First-principles data

Within SevenNet-0 (machine-learned potential), Cd3 Pb1 Se4 [R3m] is found to have a conventional cell volume (hexagonal axes, Z = 3) of 770.0 Å³.

InNbO₄ (indium orthoniobate) [Pnc2] was studied in PET-OMat-S (machine-learned potential), where its conventional cell volume (Z = 2) equals 152.6 Å³.